Simulation summary

- Pb4SSe2Te (space group P2/m): HSE06 volume of the unit cell 240.0 Å³, number of formula units Z 1
- ZrW₂NbSi₄ (space group No. 6): r²SCAN cell volume V 244.1 Å³, number of atoms in the cell 16, volume per atom 15.26 Å³
- Ga₈La₃ (space group No. 71): r²SCAN cell volume V 486.6 Å³, number of formula units Z 2, volume per atom 22.12 Å³
- CdTe (cadmium(II) telluride): PBEsol unit cell volume (Z = 4) 273.2 Å³
- NiCo₂Mn (space group No. 225): r²SCAN unit cell volume (16 atoms) 183.2 Å³
- BePt (space group No. 194): r²SCAN volume of the conventional unit cell 47.68 Å³, number of formula units Z 2, volume per atom 11.92 Å³
- BiSb3Te4S2 (space group Pm): rVV10 volume of the conventional unit cell 315.0 Å³, number of atoms in the cell 10
- BiPd₆Zr (space group No. 123): PBEsol volume of the conventional unit cell (8 atoms) 129.9 Å³, volume per atom 16.24 Å³
- TaTiC₂ (space group No. 74): PBEsol cell volume V (32 atoms) 335.6 Å³
- CoW₅Ta₆ (space group No. 71): r2SCAN+rVV10 unit-cell volume 390.4 Å³, number of atoms in the cell 24, volume per atom 16.27 Å³
- BiSeI (bismuth selenide iodide) (space group No. 62): PBE (remark: it relaxed far from the starting structure) conventional cell volume 454.6 Å³, number of atoms in the cell 12
- MgB₂O₄ (magnesium metaborate) (space group No. 15): r2SCAN+rVV10 unit cell volume 216.4 Å³, number of formula units Z 4
- SnAg₄ (space group No. 87): PET-OMat-S (machine-learned potential) unit cell volume 190.8 Å³, number of atoms in the cell 10
- Sc₂Ca₂O₅ (space group No. 46): r²SCAN conventional cell volume (36 atoms) 488.7 Å³, volume per atom 13.57 Å³
- In2AlPAs2 (space group Cm): r2SCAN+D3(BJ)+SOC volume of the conventional unit cell (Z = 2) 302.0 Å³, volume per atom 25.17 Å³
- Rh2VSn (space group I4/mmm): BLYP volume of the conventional unit cell (8 atoms) 129.6 Å³
- Sc4AsSe4 (space group I4/m): PBEsol unit cell volume 386.9 Å³, number of atoms in the cell 18
- HfZrS₄ (space group No. 65): PBEsol unit cell volume 267.8 Å³, number of formula units Z 2, volume per atom 22.32 Å³
- WNbS₄ (space group No. 6): r2SCAN+rVV10 cell volume V 112.1 Å³, number of atoms in the cell 6, volume per atom 18.69 Å³
- P₂TeS₈ (space group No. 12): rVV10 (remark: doubtful: it relaxed to a cell whose proportions differ from the given one's by over 8%) unit cell volume (22 atoms) 565.5 Å³
- Fe₄CaBaO₈ (space group No. 162): r2SCAN+U volume of the conventional unit cell 196.0 Å³, number of atoms in the cell 14
- Ta₂HfSiGe (space group No. 26): PET-MAD-S 1.6 (machine-learned potential) conventional cell volume 166.7 Å³, number of atoms in the cell 10
- D022-Ga₃Ti (space group No. 139): SevenNet-l3i5 (machine-learned potential) unit cell volume 127.6 Å³, number of formula units Z 2
- W (space group Im-3m): EAM (force field) volume of the conventional unit cell (2 atoms) 31.70 Å³